First-principles data

According to HSE06, RbPCl₆ (#15) has a calculated energy gap of 3.32 eV.

According to r²SCAN, ZnSe₂O₅ (#60) has a calculated energy gap of 3.51 eV.

At the HSE06 level, NaP (#19) shows a calculated energy gap of 1.55 eV.

At the G0W0 with spin-orbit coupling level, Na2ZnGeO4 (Pc) shows a calculated energy gap of 5.67 eV.

According to DD-r²SCANH, P₄O₆S₄ (#120) has a calculated energy gap of 6.93 eV.

According to HSE06, VBrCl (#156) has a calculated energy gap of 4.20 eV.

At the TASK level, WN₂ (#187) shows a calculated energy gap of 1.29 eV.

According to r²SCAN+rVV10, C₆H₁₂N₂O₈ (#14) has a calculated energy gap of 4.24 eV.